With r²SCAN, we obtain for EuB2O2F4 (space group C2) (remark: the magnetic order is undecided) a magnetic moment of 7.00 μB per formula unit.